When amorphous B0.66Ba0.24Y0.1O0.647N0.488 is calculated with r2SCAN+rVV10 (remark: a learned potential made the glass), the average bond distance is 2.158 Å and the formation energy per atom (E_form) is -2.131 eV atom⁻¹.